DFT results

MoSn2 (P6222) was studied in PBE, where its conventional cell volume (9 atoms) equals 183.3 Å³ and its volume per atom equals 20.37 Å³.
Within rigid-ion Morse (force field), α-cristobalite SiO₂ (P4₁2₁2, No. 92) is found to have a volume of the unit cell (12 atoms) of 159.3 Å³.
Within MACE-MPA-0 (machine-learned potential), SnPb₂ZnTe₄ (P2/m, No. 10) is found to have a volume of the unit cell of 254.0 Å³ and a number of formula units Z of 1.
Within PET-MAD-S 1.6 (machine-learned potential), Al₂GaPdIr₂Ti₃ (Amm2, No. 38) is found to have a cell volume of 275.6 Å³ and a number of atoms in the cell of 18.
Within PBE, Te₂MoO₉ (Cmmm, No. 65) is found to have a unit cell volume (24 atoms) of 359.0 Å³.
Within PBEsol, ZnNi₄ (R3̄m, No. 166) is found to have a unit cell volume (hexagonal axes, 15 atoms) of 162.3 Å³ and a volume per atom of 10.82 Å³.
SnZnCdSe₄ (I4̄, No. 82) was studied in PBEsol, where its cell volume equals 369.3 Å³ and its number of formula units Z equals 2.
Within PBEsol, Sn₂Zn₃Pt₃ (Pmm2, No. 25) is found to have a unit cell volume of 130.6 Å³ and a number of atoms in the cell of 8.
Pt₃CuO₆ (C2/m, No. 12) was studied in r2SCAN+U, where its cell volume (Z = 2) equals 223.4 Å³.
Pd₃S₂ (R32, No. 155) was studied in r2SCAN, where its volume of the conventional unit cell (hexagonal axes) equals 257.9 Å³, its number of formula units Z equals 3 and its volume per atom equals 17.19 Å³.
RuNiCaGe₂ (I4̄m2, No. 119) was studied in MACE-MPA-0 (machine-learned potential), where its cell volume V (Z = 2) equals 175.8 Å³.
Within PBE, CoCdCaAs₂ (I4̄m2, No. 119) is found to have a volume of the conventional unit cell (10 atoms) of 204.4 Å³ and a volume per atom of 20.44 Å³.
Within GAM, In₄N₂PSb (P3m1, No. 156) is found to have a volume of the conventional unit cell of 188.9 Å³ and a number of formula units Z of 1.
rhombohedral BaTiO3 (R3m) was studied in rigid-ion Morse (force field) (remark: doubtful), where its unit cell volume (hexagonal axes) equals 192.4 Å³ and its number of formula units Z equals 3.
Within r2SCAN, BiSnF7 (P21/c) is found to have a volume of the unit cell (36 atoms) of 558.0 Å³.
Tb2OsB6 (Pbam) was studied in r2SCAN, where its unit cell volume equals 388.8 Å³ and its number of formula units Z equals 4.